Simulation summary

Within LDA, macedonite (lead titanate) is found to have a cell volume V (Z = 1) of 59.94 Å³.
Within PBEsol, ordered Sc0.375Ga0.625N [No. 119] is found to have a cell volume V (32 atoms) of 398.2 Å³.
Within PBE, Al2PAs [No. 8] is found to have a cell volume V of 354.4 Å³ and a number of formula units Z of 4.
V3Hf [No. 129] was studied in SevenNet-l3i5 (machine-learned potential), where its cell volume V (Z = 2) equals 125.6 Å³.
Be2As2Te [No. 17] was studied in r2SCAN, where its cell volume V equals 214.0 Å³, its number of formula units Z equals 2 and its volume per atom equals 21.40 Å³.
Co2CuAl4 [C2/m] was studied in PBEsol, where its cell volume V equals 187.3 Å³, its number of formula units Z equals 2 and its volume per atom equals 13.38 Å³.
IrFeMn2 [No. 123] was studied in r2SCAN, where its cell volume V (Z = 1) equals 53.00 Å³ and its volume per atom equals 13.25 Å³.
MnNb2 [No. 140] was studied in r2SCAN, where its cell volume V (12 atoms) equals 196.2 Å³.
Within r2SCAN+rVV10, La2CdS4 [I-42d] is found to have a cell volume V (Z = 4) of 649.6 Å³.
Within HSE06, ScNa3Br6 [No. 163] is found to have a cell volume V of 615.0 Å³ and a number of formula units Z of 2.
BaSrSbO4 [P1] was studied in r2SCAN+rVV10, where its cell volume V equals 231.3 Å³ and its number of atoms in the cell equals 14.
ordered Cd0.25Hg0.75S0.25Te0.75 [No. 38] was studied in HISS, where its cell volume V (16 atoms) equals 513.4 Å³.
Within HSE06, Rb2N3I [No. 127] is found to have a cell volume V (12 atoms) of 328.4 Å³ and a volume per atom of 27.36 Å³.
Ni3Sb [No. 139] was studied in PET-OMat-S (machine-learned potential), where its cell volume V equals 103.1 Å³, its number of formula units Z equals 2 and its volume per atom equals 12.89 Å³.
Cd6SeTe5 [P-3m1] was studied in PBE, where its cell volume V equals 335.6 Å³, its number of formula units Z equals 1 and its volume per atom equals 27.97 Å³.
Within r2SCAN, AuSr [No. 62] is found to have a cell volume V (Z = 4) of 234.9 Å³.
Within r2SCAN+rVV10, TiSiC2 [No. 156] is found to have a cell volume V (4 atoms) of 46.50 Å³.
MnYGe2 [No. 63] was studied in r2SCAN (remark: not the ground state; doubtful), where its cell volume V (Z = 4) equals 315.9 Å³.
Mo3V3Sb2 [No. 155] was studied in PBEsol, where its cell volume V (hexagonal axes, 24 atoms) equals 366.6 Å³ and its volume per atom equals 15.28 Å³.
Lu2Pt2In [P4/mbm] was studied in SevenNet-0 (machine-learned potential), where its cell volume V equals 213.1 Å³ and its number of atoms in the cell equals 10.
Cu [Fm-3m] was studied in PBE, where its cell volume V (4 atoms) equals 47.64 Å³ and its volume per atom equals 11.91 Å³.
Within r2SCAN, PdIr5Nb2 [No. 123] is found to have a cell volume V of 119.0 Å³ and a number of atoms in the cell of 8.
Al3GaO6 [R3] was studied in MACE-MPA-0+D3(BJ) (machine-learned potential), where its cell volume V (hexagonal axes) equals 266.1 Å³, its number of formula units Z equals 3 and its volume per atom equals 8.869 Å³.
SnSiS3 [No. 11] was studied in rev-vdW-DF2, where its cell volume V equals 233.9 Å³ and its number of atoms in the cell equals 10.
Within MACE-MPA-0 (machine-learned potential), Ga6Au5Ag3 [No. 38] (remark: doubtful: it relaxed to a cell whose proportions differ from the given one's by over 8%) is found to have a cell volume V (28 atoms) of 508.5 Å³ and a volume per atom of 18.16 Å³.
Within r2SCAN, tantalum arsenide [No. 109] is found to have a cell volume V of 139.2 Å³, a number of atoms in the cell of 8 and a volume per atom of 17.40 Å³.
Within HSE06, Mg2GeO4 [Imma] is found to have a cell volume V of 288.1 Å³ and a number of formula units Z of 4.
Within r2SCAN+rVV10, La2AsSb [No. 123] is found to have a cell volume V of 128.9 Å³, a number of formula units Z of 1 and a volume per atom of 32.22 Å³.
CrVMoWC2 [No. 99] was studied in HSE06, where its cell volume V equals 65.00 Å³ and its number of atoms in the cell equals 6.
zinc blende gallium phosphide was studied in PET-MAD-S 1.6 (machine-learned potential), where its cell volume V equals 161.8 Å³ and its number of atoms in the cell equals 8.
Within rev-vdW-DF2, As2TeI [No. 166] is found to have a cell volume V (hexagonal axes, Z = 6) of 694.8 Å³.
CuPt-type Ga2AsSb was studied in PBEsol, where its cell volume V (hexagonal axes) equals 307.4 Å³ and its number of formula units Z equals 3.